La4Mg3Sn [No. 166] by r²SCAN → electrons per atom (filled shells, Sn 5p) 3.0, band centre from the Fermi level (filled shells, Sn 5p) -1.86 eV
Cs2Rb2NiPdSe4 [No. 25] by r2SCAN+rVV10 → computed band gap 0.76 eV
a-O0.4545Si0.3636N0.1818, substitutional fluorine impurity at the nitrogen site, averaged over sites, E_F = E_VBM, relative to F2 and N2 molecules by HSE (remark: this method failed its lab check in oxides; a learned potential made the glass; HSE06 spreads holes too much in silica; a lower structure may be missing) → formation energy (charge +2) -3.47 eV, formation energy (charge 0) -0.42 eV
distrontium rhodate (Sr2RhO4) [No. 142] by r²SCAN → mean on site force constant (Sr) 113 N/m, mean on site force constant (Rh) 457 N/m, mean on site force constant (O) 148 N/m
TcHICl6 [No. 1] by r2SCAN+rVV10 → hole mass (at 14° from [01−1]) 9.2 m_e, hole mass (at 22° from [1−1−1]) 19 m_e
Cd31GeSe24S8 [Cm] by HSEsol → net moment 0.00 μB/atom
PtTeSeS3 [P-1] by r2SCAN+rVV10 → mean distance from S to its 3 nearest neighbours 2.553 Å
BeCdGe2P4(100) surface [No. 82], terminated by half a plane of P, with P beneath, from the bulk band edges by r²SCAN → surface electron affinity 4.05 eV
C2H2BrN3Zn [No. 14] by r2SCAN+rVV10 → bulk modulus 15 GPa
ScIrPtIn [No. 119] by r²SCAN → permittivity at 633 nm (ε1) 2.6, permittivity at 633 nm (ε2) 20
BaHgGeSe4 [No. 40] by r2SCAN+rVV10 → electrons per atom (filled shells, Ge 4p) 2.3, electrons per atom (filled shells, Se 4p) 4.8, band centre from the valence band top (filled shells, Se 4p) -1.95 eV
Bi14O20(SO4) [No. 8] by r²SCAN → mean Bader basin volume (Bi) 20.5 Å³, mean Bader basin volume (S) 3.6 Å³, mean Bader basin volume (O) 15.2 Å³
YbCuBi [P63mc] by r2SCAN + SOC (remark: The undoped crystal's own electrons and holes change the coefficient by 10 μV/K or more up to 10²¹ per cm³ at 300 K, up to 10²¹ at 600 K and up to 10²¹ at 900 K, and the second set's often at heavier doping and lower temperature too. Those values, of which some even have their sign reversed, hang on the overlap, and on giving electrons and holes the same relaxation time. r2SCAN can close a real gap. HSE06 gives these bands no gap) → undoped Seebeck coefficient (a, 300 K) -58 μV/K, undoped Seebeck coefficient (a, 600 K) -71 μV/K, undoped Seebeck coefficient (a, 900 K) -71 μV/K, undoped Seebeck coefficient (c, 300 K) -38 μV/K, undoped Seebeck coefficient (c, 600 K) -64 μV/K, undoped Seebeck coefficient (c, 900 K) -81 μV/K
iron trigallide (FeGa3) [No. 136] by r²SCAN → mean linear thermal expansion (100 K) 4.9 ppm/K, mean linear thermal expansion (200 K) 7.9 ppm/K, mean linear thermal expansion (300 K) 8.8 ppm/K, mean linear thermal expansion (400 K) 9.1 ppm/K, mean linear thermal expansion (500 K) 9.3 ppm/K, mean linear thermal expansion (700 K) 9.5 ppm/K
Ag3PSe4 (010) on a Ge (111) substrate by r2SCAN+rVV10 with HSE06 band edges → valence offset (film less substrate) -0.542 eV, conduction offset (film less substrate) 0.115 eV
UV2Al20 [Fd-3m], (110) surface, ending in 2 Al over VAl and, on the other side, ending in 5 Al over UVAl5 by r²SCAN → mean surface energy 1.40 J/m², mean tensile surface stress averaged over directions 1.9 N/m